DFT results

Pd4S in P-421c / DFT (r2SCAN) / bulk modulus: 157 GPa
monoclinic Ni2PdPt6 in C2/m / DFT (r2SCAN) / resistivity times mean free path along worst axis: 16.8 ×10⁻¹⁶ Ω m²
BiPdSbO6 in P-31c / DFT (r2SCAN) / rms displacement along one axis at 298 K (Bi): 0.076 Å / rms displacement along one axis at 298 K (Pd): 0.059 Å / rms displacement along one axis at 298 K (Sb): 0.062 Å / rms displacement along one axis at 298 K (O): 0.085 Å
TiIr4Al3 in I4/mmm / DFT (r2SCAN) / unscreened plasma energy of free electrons: 4.92 eV / least unscreened plasma energy over polarisations: 2.96 eV / lowest plasmon: 21.27 eV / sunlight absorbed by an opaque piece: 48 % / daylight through a 10 nm film: 25 % / width of hyperbolic range: 0.40 eV
orthorhombic CaGaLaNi in Amm2 / DFT (r2SCAN) / elastic constant (C44): 24.8 GPa / elastic constant (C55): 22.3 GPa / elastic constant (C66): 19.0 GPa
tetragonal AgLi in I41/amd / DFT (r2SCAN) / mean Bader basin volume (Li): 3.8 Å³ / mean Bader basin volume (Ag): 29.1 Å³
rhombohedral AsCaClZn in R-3m / r²SCAN+rVV10 / electron mass (in the ab plane): 0.12 m_e
La2IrIn in Cmcm / DFT (r2SCAN) / states at the Fermi level: 0.60 per eV per atom
monoclinic LaMn5O13Sr4 in P2/m / hybrid DFT (HSE06) / computed band gap: 0.0 eV
triclinic B2Pd13 in P-1, carbon substituting for boron, 1 in 4 / hybrid DFT (HSE06) / substitution energy: 1.7 eV
monoclinic Ag2Au3Ca2 in C2/m / DFT (r2SCAN) / mean Bader basin volume (Ca): 13.8 Å³ / mean Bader basin volume (Ag): 22.8 Å³ / mean Bader basin volume (Au): 26.0 Å³
tetragonal PdPtY2 in P4/mmm / DFT (r2SCAN) / states at Fermi level with spin-orbit coupling: 0.54 per eV per atom